| Compound | Space group | Case | Method | Remark | Result | experimental value |
|---|---|---|---|---|---|---|
| LiBaMn3N3 | P4/nmm, tetragonal | - | r2SCAN | - | density 5.65 g/cm³; energy above competing phases 28 meV/atom; cohesive energy 4.08 eV/atom | - |
| Li5SbO5 | C2/m | - | r2SCANh | - | theoretical least direct gap 5.21 eV; density 3.73 g/cm³; energy above competing phases -18 meV/atom | - |
| ZrHfC | R3m, rhombohedral | - | PBEsol | - | density of states within about 0.2 eV of the Fermi level 0.499 states/eV per atom; mean Fermi velocity 3.935 10⁵ m/s; shear modulus (Hill average) 75.73 GPa; Young's modulus (Hill average) 191.8 GPa; elastic constant C11 295.6 GPa; elastic constant C12 68.80 GPa | - |
| Cd2SSe | P-4m2, tetragonal | (001) in-plane biaxial strain of -1.6% | PBEsol | - | volume 26.2 Å³/atom | - |
| Mg2La | Fd-3m, cubic | - | PBE | - | density of states within about 0.2 eV of the Fermi level 0.909 states/eV per atom | - |
| CsFeO2 | I-42d | transition: Néel | r2SCAN fit to orders, mean field | - | mean-field Néel temperature by the fit to orders 1935 K | - |
| Ni3Pd-coated nickel (111) at 220 °C under a strain of +2% | - | - | VASP (RPBE) | - | lowest exchange energy with the second layer 0.56 eV; CO adsorption energy -1.38 eV; C-O stretch of atop CO 2037 cm⁻¹; CO coverage 0.40 ML | - |
| Ti3Cr2N5 | C2/m, monoclinic | (010) in-plane biaxial strain of +0.8% | PBEsol | - | net magnetic moment 0.40 μB/atom | - |
| Ni12P5 | I4/m, tetragonal | - | r2SCAN | - | density 7.79 g/cm³; energy above competing phases -2 meV/atom; cohesive energy 4.77 eV/atom; states at Fermi level 0.55 per eV per atom | density = 7.64 g/cm³ (X-ray) |
| GeAsSe | Pnna, orthorhombic | - | HSE06@PBE | - | theoretical band gap 2.36 eV | - |
| Co3Ni4Cu | P2/m, monoclinic | - | EAM (force field) | without LO-TO splitting | highest zone-center phonon frequency 318 cm-1 | - |
| Janus SnSSe | P3m1, trigonal | (0001) in-plane biaxial strain of +3% | PBE+D3(BJ) | - | shear modulus (Hill average) 19.46 GPa; Young's modulus (Hill average) 48.53 GPa; elastic constant C11 93.87 GPa; elastic constant C12 25.33 GPa; elastic constant C13 18.39 GPa | - |
| Ga2PSb | P3m1 | - | PET-OMAD-S (machine-learned potential) | - | volume 24.1 Å³/atom | - |
| KZnAs | P63/mmc | - | G₀W₀@r2SCAN (with r2SCAN's spin-orbit coupling added) | - | theoretical least direct gap by G0W0 with spin-orbit coupling 1.39 eV; theoretical excess of the least direct gap over the band gap by G0W0 with spin-orbit coupling 0.00 eV | - |
| RbNbB2O6 | Pmn21, orthorhombic | - | HSE06 | - | theoretical band gap 4.84 eV | - |
| GaScIn2N4 | R-3m, rhombohedral | - | LDA | - | mean electron effective mass 0.29 m_e | - |